ZrNiZn5 in P4/mmm by DFT (r2SCAN) -> electric field gradient V_zz at Zr -2.11 ×10²¹ V/m², η of the EFG at Zr 0.00, Zr quadrupolar coupling constant C_Q (absolute value) 8.98 MHz, highest pure quadrupole resonance frequency of zirconium 2.69 MHz, electric field gradient V_zz at Ni -0.68 ×10²¹ V/m², η of the EFG at Ni 0.00
Y3Cu8In in R3m by DFT (r2SCAN) -> ρλ product along the least favorable axis 29.3 ×10⁻¹⁶ Ω m²
Zn3GaSbTe3 in Pmm2 by hybrid DFT (HSE06) -> calculated electronic band gap 1.61 eV
HfTa4W in C2/m by DFT (r2SCAN) -> electric field gradient V_zz at Hf -5.16 ×10²¹ V/m², η of the EFG at Hf 0.13, Hf quadrupolar coupling constant C_Q (absolute value) 421 MHz, highest pure quadrupole resonance frequency of hafnium 90.0 MHz, electric field gradient V_zz at W 4.48 ×10²¹ V/m², η of the EFG at W 0.61
Pt(001)/BiOCl(001) interface by r2SCAN+rVV10 with HSE06 band edges -> φ_Bn 0.34 eV
Rh-Cu-Zn-Ga compound RhCuZnGa in Pmmm by DFT (r2SCAN) (remark: metallic, and in good metals electrons carry most of the heat) -> Pugh's ratio B/G 4.10, longitudinal wave speed c_L 4.83 km/s, v_t 2.07 km/s, average sound speed v_avg 2.34 km/s, characteristic Debye temperature Θ 295 K, minimum lattice contribution to the thermal conductivity 0.90 W/(m K)
strontium ruthenium hydride (Sr2RuH6) in Fm-3m by hybrid DFT (HSE06) -> calculated electronic band gap 3.64 eV
bromellite (BeO), +4.5% shear deformation between [1-100] and [11-20] by r2SCAN+D3(BJ)-ATM -> minimum optical phonon frequency ω_min at the Γ point (imaginary modes negative) 334.2 cm^-1, mean high-frequency relative permittivity 2.949, orientationally averaged refractive index in the long-wavelength limit 1.717; vs measured: unstrained BeO (P63mc): electronic permittivity = 3 (optical dielectric constant), refractive index = 1.724 (at 589 nm)
cerium yttrium phosphide (CeYP2) in R-3m by DFT (r2SCAN) -> reflectivity for light of wavelength 450 nm 35 %, reflectivity for light of wavelength 550 nm 36 %, reflectivity for light of wavelength 633 nm 40 %, reflectivity for light of wavelength 650 nm 40 %
Sr2YCu2CoO7 in Ima2 by r2SCAN+U -> average Sr Bader charge 1.61 e, average Y Bader charge 2.23 e, average Cu Bader charge 1.09 e, average Co Bader charge 1.54 e, average O Bader charge -1.31 e
Ba2MgUO6 in Fm-3m by DFT (r2SCAN) (remark: has imaginary modes) -> ε_inf 4.07, ionic dielectric constant ε_ion 14.3, index of refraction (n) 2.02, n_max − n_min 0.000, normal-incidence reflectance below the band gap 0.114, electronic contribution to the polarizability 17.8 Å³ per formula unit
CS2 in Pnma by vdW-DF3-opt2 -> atomic volume 24.7 Å^3/atom
calcium tantalum boride (CaTaB4) in P6/mmm by DFT (r2SCAN) -> mean Bader basin volume V_Bader of Ca 11.9 Å³, mean Bader basin volume V_Bader of Ta 11.4 Å³, mean Bader basin volume V_Bader of B 9.7 Å³
La-Pd-Cu-Al compound La3Pd2CuAl3 in P-62m by DFT (r2SCAN) -> g(E_F) 0.54 per eV per atom
Sr2Ag2TeSF2 in P4mm by hybrid DFT (HSE06) -> calculated smallest valence-to-conduction band separation at the same k-point 1.90 eV, calculated energy gap including spin-orbit interaction 1.70 eV, calculated lowest direct energy gap with spin–orbit effects 1.70 eV
sodium cobalt zinc hydride (NaCoZnH6) in P312 by hybrid DFT (HSE06) -> calculated electronic band gap 2.99 eV
cesium rubidium calcium bromide (CsRbCaBr4) in I4mm by r2SCAN+rVV10 -> ΔH_f -2.15 eV atom⁻¹
lithium magnesium hydride (LiMgH3) in R-3 by DFT (r2SCAN) -> calculated lowest direct band-gap energy E_dir 4.790 eV
potassium magnesium vanadium fluoride (KMgVF6) in Imma by r2SCAN+U -> energy above the convex hull 31 meV/atom, volumetric mass density 2.80 g/cm3
CoO8Cl2 in R-3 by hybrid DFT (HSE06) -> magnetization M 0.27 μ_B/atom
ordered Ge0.375Si0.625 in I-42m, N_Ge (site 1 of 2), 1-in-12 replacement by DFT (LDA) (remark: doubtful: it includes the strain energy of another functional's geometry) -> substitution energy 0.82 eV
YSc2Ga2 in P4/mbm by DFT (r2SCAN) -> atomic volume 22.0 Å^3/atom
tantalum tungsten silicide (TaWSi4) in P4/mmm, (110) surface plane by DFT (r2SCAN) -> surface energy 2.40 J/m^2
merenskyite (PdTe2) by PBE0 -> a-axis length 4.050 Å, c lattice constant 5.212 Å; vs measured: a = 4.037, c = 5.126 Å (Cd(OH)2 type, 293 K, X-ray powder diffraction)